compound	symmetry	theory	vibrational entropy at 298 K by HSE06 [J/(mol K)]	harmonic heat capacity at 298 K by HSE06 [J/(mol K)]	ratio of the lowest phonon gap's upper edge to its lower (1 if there is no gap) by HSE06	highest phonon at Γ without the LO shift by HSE06 [cm⁻¹]	most imaginary phonon (negative, or 0 if there is none) by HSE06 [cm⁻¹]	lowest optical phonon at Γ (negative if imaginary) by HSE06 [cm⁻¹]
Zn2GeSiN4	P21	harmonic phonons in HSE06 (as a correction to r2SCAN's)	120.0	132.0	1.02	912	0	141